Simulation summary

compound	symmetry	system	method	remark	result	expt.
HfSSe	C2/c, #15	two-dimensional (2D) nanosheet, 1-layer slab	rMS-RPBEl	-	surface electron affinity χ 4.84 eV	-
Cl2Cs2I2Sn	I4/mmm, #139	(100) facet, 5.5 Å thick film	r²SCAN	-	surface electron affinity χ 2.19 eV	-
AgInSiSe4	I-4	(110) surface, ending in half a plane of Se over Se and AgSi, from the bulk band edges	HSE	-	surface electron affinity χ 4.86 eV	-
Li4PbO4	Cmcm	(110) surface, ending in Li over 2 Li, from the bulk band edges	HSE	-	surface electron affinity χ 3.08 eV	-
ClTeY	-	two-dimensional (2D) nanosheet	r²SCAN	doubtful	electron affinity χ 4.20 eV	-
SbSeCl	P21/m	sheet, 2 layers	EV93	-	surface electron affinity χ 4.35 eV	-
C9H7BrCuN3O2	P-1, #2	(111) facet, OH2 (out of C4O2H4) termination above C4OH2 (out of C4O2H4) and CuC4N2H, from the bulk band edges	r²SCAN+rVV10	-	surface electron affinity χ 3.34 eV	-
calcium aluminum phosphide Ca3Al2P4	C2/c, #15	(10-1) facet, Al termination above CaP, from the bulk band edges	HSE	-	surface electron affinity χ 2.38 eV	-
bismuth platinum oxide Bi2Pt2O7	Fd-3m, #227	(110) facet, BiPtO3 termination above 2 O, from the bulk band edges	r²SCAN	-	surface electron affinity χ 4.16 eV	-
gadolinium yttrium oxide GdY15O24	C2, #5	(001) facet, YO2 termination above O, 2 Y, O, YO2, YO3 and 2 Y, from the bulk band edges	r²SCAN	-	surface electron affinity χ 0.69 eV	-
scheelite-type AsLaO4	-	(112) facet, O termination above O, O and O, from the bulk band edges	r²SCAN	-	surface electron affinity χ 2.50 eV	-
AgGaSTe	Cc, #9	(221) facet, AgGa2Te2S termination above S, from the bulk band edges	r²SCAN+rVV10	-	surface electron affinity χ 4.46 eV	-
Ag2SSnTe2	Cmc21, #36	(100) facet, 6.6 Å thick film	r²SCAN+D3(BJ)	-	surface electron affinity χ 4.27 eV	-
MgMn(CO3)2	R-3	(01-12) surface, ending in half a plane of C2O2 over 2 O, from the bulk band edges	r²SCAN+U	-	surface electron affinity χ 2.67 eV	-
CdSTe2Zn2	P3m1, #156	(11-20) facet, 8.5 Å thick film	DFT-LDA	-	surface electron affinity χ 4.17 eV	-
barium indium iridium oxide Ba2InIrO6	C2/m, #12	(001) facet, a half-occupied layer of In termination above BaO, from the bulk band edges	HSE	-	surface electron affinity χ 3.44 eV	-
copper niobium oxide CuNbO3	C2/m, #12	(001) facet, a half-occupied layer of Cu termination above O, from the bulk band edges	HSE	-	surface electron affinity χ 4.23 eV	-
Ge2La6S14Ti	P3, #143	(10-10) facet, S termination above S and La, from the bulk band edges	HSE	-	surface electron affinity χ 3.41 eV	-
GeTe	Pnma, #62	(101) facet, Ge termination above Ge, from the bulk band edges	r²SCAN+rVV10	-	surface electron affinity χ 4.26 eV	GeTe (R3m): surface electron affinity 4.2 eV (2e+20 carriers per cm³, from Al-Al2O3-GeTe junction, tunnelling)
Al2AsIn3P4	Imm2, #44	(010) facet, 8.1 Å thick film	r²SCAN	-	surface electron affinity χ 4.09 eV	-
GaIn3Se3Te	Pm, #6	two-dimensional (2D) nanosheet, 2 monolayers	r²SCAN+rVV10	doubtful	surface electron affinity χ 3.94 eV	-
ordered Sr0.75Ca0.25O	Cmmm, #65	(201) facet, Sr3CaO4 termination above Sr3CaO4, from the bulk band edges	r²SCAN	-	surface electron affinity χ 0.22 eV	-
Bi4Ru2O11	P-1	(010) surface, ending in BiO over O and Bi, from the bulk band edges	r²SCAN	-	surface electron affinity χ 4.50 eV	-
BaGa2O3S	Imm2, #44	(110) facet, S termination above GaO, from the bulk band edges	HSE	-	surface electron affinity χ 3.08 eV	-
INaO4	C2/c, #15	(001) facet, 11.7 Å thick film	r²SCAN	-	surface electron affinity χ 5.86 eV	-
lead aluminum zirconium oxide PbAl2ZrO6	P-3m1, #164	(11-20) facet, 6.9 Å thick film	HSE	-	surface electron affinity χ 2.43 eV	-
bismuth copper sulfide BiCu3S3	P212121, #19	(010) facet, CuS termination above Cu, from the bulk band edges	HSE	-	surface electron affinity χ 4.15 eV	-
Na2Te	Fm-3m	(331) surface, ending in Na over Te, from the bulk band edges	HSE	-	surface electron affinity χ 2.11 eV	-
Bi4P6Se18	P-1, #2	(-111) facet, 6 Se termination above Se, from the bulk band edges	HSE	-	surface electron affinity χ 4.14 eV	-
CaClCs2I3	Immm, #71	(010) facet, 15.1 Å thick film	r²SCAN+D3(BJ)	-	surface electron affinity χ 1.35 eV	-
C24H24Cl6Cu2N4O8	P-1, #2	(001) facet, H (out of CuO2H3) termination above C, N, H (out of CH), C (out of CCl), N, CH, C, C, C (out of CCl) and H, from the bulk band edges	r²SCAN+rVV10	-	surface electron affinity χ 4.01 eV	-
Bi4O7	P-1	(100) surface, ending in half a plane of Bi2O2 over BiO2, from the bulk band edges	r²SCAN	-	surface electron affinity χ 3.47 eV	-